With r2SCAN+rVV10, harmonic, at constant volume, we obtain for LiAuTe (F-43m, No. 216) (element: Te) a harmonic heat capacity at 298 K by r2SCAN of 71.1 J/(mol K).

Calculations on GdN (Fm-3m, No. 225) with r2SCAN, harmonic, at constant volume yield a harmonic heat capacity at 298 K by r2SCAN of 43.2 J/(mol K). Experimentally, it has a heat capacity of 11.584 cal/(mol K) (293 K).

Calculations on Hg2MoSe2 (R3m) with r2SCAN+rVV10, harmonic, at constant volume yield a harmonic heat capacity at 298 K by r2SCAN of 118.0 J/(mol K).

With r2SCAN, harmonic, at constant volume, we obtain for Na3Zn2SbO6 (C2/m, No. 12) a harmonic heat capacity at 298 K by r2SCAN of 242 J/(mol K).

With r2SCAN, harmonic, at constant volume, we obtain for Li8Ca3MgF16 (Pmm2, No. 25) a harmonic heat capacity at 298 K by r2SCAN of 571 J/(mol K).

With r2SCAN, harmonic, at constant volume, we obtain for La2Ni2Sn (Immm) a harmonic heat capacity at 298 K by r2SCAN of 122.0 J/(mol K).

With r2SCAN, harmonic, at constant volume, we obtain for Ir2ZnAl (Fm-3m) (element: Zn) a harmonic heat capacity at 298 K by r2SCAN of 91.6 J/(mol K).

With r2SCAN+rVV10, harmonic, at constant volume, we obtain for BaRh2Sb2 (I4/mmm, No. 139) (element: Sb) a harmonic heat capacity at 298 K by r2SCAN of 120.0 J/(mol K).

With r2SCAN, harmonic, at constant volume, we obtain for B2 FeSi a harmonic heat capacity at 298 K by r2SCAN of 41.0 J/(mol K). In experiments on FeSi (P213), the heat capacity is 11.4 cal/(mol K) (298 K).

With r2SCAN+rVV10, harmonic, at constant volume, we obtain for Ta2BSe2 (P-3m1, No. 164) a harmonic heat capacity at 298 K by r2SCAN of 106.5 J/(mol K).

With r2SCAN, harmonic, at constant volume, we obtain for WReAl (P4/nmm, No. 129) a harmonic heat capacity at 298 K by r2SCAN of 67.5 J/(mol K).

Calculations on YCu26 (Fm-3m, No. 225) with r2SCAN, harmonic, at constant volume yield a harmonic heat capacity at 298 K by r2SCAN of 637 J/(mol K).

Calculations on InNbF6 (R-3, No. 148) with r2SCAN+rVV10, harmonic, at constant volume yield a harmonic heat capacity at 298 K by r2SCAN of 168.8 J/(mol K).

Calculations on NaGeAsO5 (C2/c, No. 15) with r2SCAN, harmonic, at constant volume yield a harmonic heat capacity at 298 K by r2SCAN of 143.2 J/(mol K).

Calculations on KAgS (P6_3/mmc, No. 194) (element: K) with r2SCAN, harmonic, at constant volume yield a harmonic heat capacity at 298 K by r2SCAN of 71.7 J/(mol K).

Calculations on LaIrGe (I41md) (element: Ge) with r2SCAN, harmonic, at constant volume yield a harmonic heat capacity at 298 K by r2SCAN of 72.3 J/(mol K).